We ran r²SCAN on monoclinic CoRh$_{2}$Ir$_{8}$ [#12] and found that its bulk modulus K is 340 GPa. We ran r2SCAN+rVV10 on trigonal Ag2CeCl9K3 [#164] and found that its E_above_hull is 64 meV per atom, its cohesive energy is 3.52 eV/atom and its calculated density is 2.99 g/cm³. We ran r²SCAN on tetragonal BaPdGe$_{3}$ [#107] and found that its L* value is 76, its CIELAB red-green coordinate a* is 1, its CIE b* is -3 and its CIELAB chroma is 3. We ran r2SCANh on CdHgS2 [Pmc21] (on the lattice of MgHgS2) and found that its calculated lowest direct bandgap is 1.375 eV.